First-principles data

With r²SCAN, we obtain for Ti2Zn2In (space group Cmmm) a (ρλ)_max (worst transport axis) of 69.1 ×10⁻¹⁶ Ω m².